Experimentally, TaB2 (P6/mmm) has a density of 12.58 g/cm³ and a cohesive energy of 502.9 kcal/mol (derived from the formation enthalpy). At the r²SCAN+rVV10 level, AlB2-type TaB2 (P6/mmm) shows a density of 12.34 g cm⁻³, an energy relative to the most stable decomposition products of 60 meV/atom, a crystal binding energy relative to isolated atoms of 7.63 eV/atom and a density of states at the Fermi level of 0.31 per eV per atom.
According to DFT (r2SCAN), Sr11CaV24O72 (Pm) has a density of 4.19 g cm⁻³, an energy relative to the most stable decomposition products of 2 meV/atom and a crystal binding energy relative to isolated atoms of 5.95 eV/atom.
At the DFT (r2SCAN) level, LuBiO4 (I41/a) (remark: elastically unstable) shows a density of 9.75 g cm⁻³.
According to r²SCAN+U+rVV10, Co3Mn4O14 (R3) has a density of 4.80 g cm⁻³ and an energy relative to the most stable decomposition products of 134 meV/atom.
At the DFT (r2SCAN) level, Sr3Tm2Si5 (Immm) shows a density of 4.80 g cm⁻³, an energy relative to the most stable decomposition products of 146 meV/atom and a density of states at the Fermi level of 0.41 per eV per atom.
At the r²SCAN+rVV10 level, zirconium hafnium oxide glass (Hf/(Zr+Hf) = 0.09) (remark: a learned potential made the glass) shows a density of 5.953 g cm⁻³, a Young modulus of 153.481 GPa, an average cation coordination of 6.551, an average distance between bonded atoms of 2.133 angstrom and a per-atom formation energy of -3.676 eV/atom.
According to r²SCAN+rVV10, Cu5Se3 (Pmmn) has a density of 6.86 g cm⁻³, an energy relative to the most stable decomposition products of 48 meV/atom, a crystal binding energy relative to isolated atoms of 3.72 eV/atom and a density of states at the Fermi level of 0.43 per eV per atom.
At the r²SCAN+U level, SrCoTeO5 (C2/c) (remark: elastically unstable) shows a density of 5.39 g cm⁻³.
At the r²SCAN+rVV10 level, amorphous Si60Ca33Al7 oxynitride with 8% N (remark: a learned potential made the glass) shows a density of 2.683 g cm⁻³, a Young modulus of 71.956 GPa, an average cation coordination of 4.657, an average distance between bonded atoms of 1.968 angstrom and a per-atom formation energy of -2.984 eV/atom.
At the DFT (r2SCAN) level, Y4CoPt (C2/c) shows a density of 6.66 g cm⁻³.
At the DFT (r2SCAN) level, Nb4W (R-3m) shows a density of 10.54 g cm⁻³, a mean nearest-neighbour distance of 2.804 angstrom, a unit cell dimension a of 4.602 angstrom, a unit cell dimension c of 14.31 angstrom and an average Nb-site bond length (14 nearest neighbors) of 3.022 angstrom.
According to DFT (r2SCAN), PdSn2 (Cmce) has a density of 8.62 g cm⁻³, a crystal binding energy relative to isolated atoms of 3.80 eV/atom and a density of states at the Fermi level of 0.296 per eV per atom.